DFT results

Formula & Symmetry & Functional & ν of the strongest IR band [1/cm] & IIR of the strongest band [km/mol] & Total infrared absorption intensity [km/mol] & Highest polar longitudinal optical phonon frequency [1/cm] \\
\hline
Si2BP & I-42d & r²SCAN & 733 & 976 & 2258 & 795 \\
Ba3YSb3 & C2/c, No. 15 & r²SCAN+rVV10 and r²SCAN & 124 & 366 & 1694 & 178 \\
Pb2Cu(OH)4Cl2 & P4mm, No. 99 & r²SCAN+rVV10 and HSE06 & 3626 & 2319 & 6867 & 3652 \\
CuCoSnS4 & Imma, No. 74 & r²SCAN & 353 & 128 & 940 & 401 \\
Cs3Fe2Br9 & P63/mmc, No. 194 & r²SCAN+U+rVV10 and HSE06 & 236 & 594 & 1306 & 256 \\
MgMnB2O5 & P-1, No. 2 & r²SCAN+U and HSE06 & 1400 & 1880 & 7080 & 1547 \\
Ag2CdSnS4 & Pmn21, No. 31 & r²SCAN+rVV10 and r²SCAN & 330 & 296 & 1828 & 366 \\
Ni3Se4O10Cl2 & C2/m, No. 12 & r²SCAN+U and HSE06 & 583 & 3046 & 9460 & 910 \\
sulvanite-type Cu3TaSe4 & P-43m & r²SCAN & 280 & 172 & 189 & 284 \\
Sr4O(SeO3)Se2 & Pm, No. 6 & r²SCAN & 661 & 899 & 5472 & 732 \\
MgCdSe2 & R3m, No. 160 & r²SCAN+rVV10 and r²SCAN & 273 & 375 & 879 & 322 \\
tantalum dioxide fluoride & Imma, No. 74 & r²SCAN & 547 & 2170 & 8124 & 1081 \\
Y2OS2 & P21/c, No. 14 & r²SCAN & 229 & 524 & 3621 & 502 \\
BaMoOF4 & Pbcm, No. 57 & r²SCAN+U and HSE06 & 651 & 724 & 2673 & 701 \\
ErScS3 & Pnma, No. 62 & r²SCAN & 240 & 650 & 3566 & 406 \\
NaAlTe2 & I4/mcm, No. 140 & r²SCAN+rVV10 and r²SCAN & 287 & 492 & 1146 & 334 \\